Simulation summary

formula; space group; method; result
La5Mg3; P4/mmm, tetragonal; DFT (r2SCAN); "ε″ (interband, 0.5 eV) 65; ε″ (interband, 0.75 eV) 46; ε″ (interband, 1 eV) 36; ε″ (interband, 1.25 eV) 30; ε″ (interband, 1.5 eV) 26; ε″ (interband, 2 eV) 20"
ScZr3; Pmmn; DFT (r2SCAN); "ε″ (interband, 0.5 eV) 56; ε″ (interband, 0.75 eV) 52; ε″ (interband, 1 eV) 45; ε″ (interband, 1.25 eV) 35; ε″ (interband, 1.5 eV) 29; ε″ (interband, 2 eV) 27"
TiNiRhIn; F-43m, cubic; DFT (r2SCAN); "ε″ (interband, 3 eV) 21; ε″ (interband, 5 eV) 7.2"
La3Zn9Ga2; Immm; DFT (r2SCAN); "ε″ (interband, 3 eV) 9.5; ε″ (interband, 5 eV) 7.1"
La2RhAgZn; P21/m, monoclinic; DFT (r2SCAN); "ε″ (interband, 3 eV) 13; ε″ (interband, 5 eV) 5.7"
Hf2PtAu3; P4mm; DFT (r2SCAN); "ε″ (interband, 3 eV) 17; ε″ (interband, 5 eV) 15"
LaTe2; P4/nmm, tetragonal; r²SCAN+rVV10; "ε″ (interband, 0.5 eV) 3.0; ε″ (interband, 0.75 eV) 1.1; ε″ (interband, 1 eV) 0.97; ε″ (interband, 1.25 eV) 1.1; ε″ (interband, 1.5 eV) 1.6; ε″ (interband, 2 eV) 3.7"
CaYCo4; F-43m, cubic; DFT (r2SCAN); "ε″ (interband, 3 eV) 9.9; ε″ (interband, 5 eV) 6.3"
TaRu2Zn; Fm-3m, cubic; DFT (r2SCAN); "ε″ (interband, 3 eV) 28; ε″ (interband, 5 eV) 11"
TiPt6Zn; P4/mmm; DFT (r2SCAN); "ε″ (interband, 3 eV) 21; ε″ (interband, 5 eV) 5.7"
Sr3Sn2N2; P21/m; r²SCAN+rVV10; "ε″ (interband, 0.5 eV) 2.9; ε″ (interband, 0.75 eV) 2.8; ε″ (interband, 1 eV) 0.99; ε″ (interband, 1.25 eV) 1.9; ε″ (interband, 1.5 eV) 2.7; ε″ (interband, 2 eV) 7.7"
Mg8AgAl2; Immm, orthorhombic; DFT (r2SCAN); "ε″ (interband, 3 eV) 6.6; ε″ (interband, 5 eV) 1.1"
NbRhP; Pnma, orthorhombic; DFT (r2SCAN); "ε″ (interband, 0.5 eV) 42; ε″ (interband, 0.75 eV) 29; ε″ (interband, 1 eV) 24; ε″ (interband, 1.25 eV) 23; ε″ (interband, 1.5 eV) 25; ε″ (interband, 2 eV) 25"
Sc3Ni2Ag; P4/mmm, tetragonal; DFT (r2SCAN); "ε″ (interband, 0.5 eV) 43; ε″ (interband, 0.75 eV) 23; ε″ (interband, 1 eV) 17; ε″ (interband, 1.25 eV) 11; ε″ (interband, 1.5 eV) 6.7; ε″ (interband, 2 eV) 5.9"
Zr6Rh5Zn; Immm, orthorhombic; DFT (r2SCAN); "ε″ (interband, 0.5 eV) 150; ε″ (interband, 0.75 eV) 67; ε″ (interband, 1 eV) 45; ε″ (interband, 1.25 eV) 30; ε″ (interband, 1.5 eV) 22; ε″ (interband, 2 eV) 15"
Sr2CaSn9; P4/mmm, tetragonal; DFT (r2SCAN); "ε″ (interband, 3 eV) 5.7; ε″ (interband, 5 eV) 4.8"
ScZrGe; P4/nmm, tetragonal; DFT (r2SCAN); "ε″ (interband, 3 eV) 12; ε″ (interband, 5 eV) 8.8"
Ba2PtBi6; P-3m1, trigonal; r²SCAN+rVV10; "ε″ (interband, 3 eV) 11; ε″ (interband, 5 eV) 6.7"
Zr5Mn4Ir; P4/mmm; DFT (r2SCAN); "ε″ (interband, 0.5 eV) 64; ε″ (interband, 0.75 eV) 43; ε″ (interband, 1 eV) 34; ε″ (interband, 1.25 eV) 31; ε″ (interband, 1.5 eV) 35; ε″ (interband, 2 eV) 30"
YZr4Ru5; P4/mmm, tetragonal; DFT (r2SCAN); "ε″ (interband, 3 eV) 20; ε″ (interband, 5 eV) 12"
Sc5CuAg4; P4/mmm, tetragonal; DFT (r2SCAN); "ε″ (interband, 3 eV) 7.9; ε″ (interband, 5 eV) 6.3"
Sr3Pd3Zn; Cmcm, orthorhombic; DFT (r2SCAN); "ε″ (interband, 3 eV) 6.1; ε″ (interband, 5 eV) 3.3"
RhGa3; Cmcm, orthorhombic; DFT (r2SCAN); "ε″ (interband, 3 eV) 22; ε″ (interband, 5 eV) 13"
La8Zn2Al; C2/m; DFT (r2SCAN); "ε″ (interband, 3 eV) 9.2; ε″ (interband, 5 eV) 4.4"